DFT results

At the r²SCAN+D3(BJ) level, Xe (xenon) [Fm$\bar{3}$m] shows an atomic volume of 61 Å^3/atom.